DFT results

compound	symmetry	functional	result
GeSiO4	P-6m2	DFT (PBEsol)	cell volume V 226.9 Å³; number of formula units Z 2
Ca10AlTi8TaSi10O50	P-1	DFT (r2SCAN)	volume of the unit cell 920.0 Å³; number of formula units Z 1
HfSnSe3	Pnma	r2SCAN+rVV10	unit-cell volume 536.8 Å³; number of atoms in the cell 20
CaHfN2	I41/amd	DFT (r2SCAN)	cell volume 205.8 Å³; number of atoms in the cell 16
ScGe2NbO6	Amm2	DFT (PBE)	cell volume V (20 atoms) 280.7 Å³
NiSi	Fm-3m	PET-OMat-S (machine-learned potential)	unit-cell volume 106.7 Å³; number of atoms in the cell 8
CuAu-ordered In0.5Ga0.5Sb	P-4m2	DFT (LDA)	volume of the unit cell (4 atoms) 121.6 Å³; volume per atom 30.41 Å³
Li5SbO5	C2/m	SevenNet-0 (machine-learned potential)	volume of the unit cell (22 atoms) 222.7 Å³; volume per atom 10.12 Å³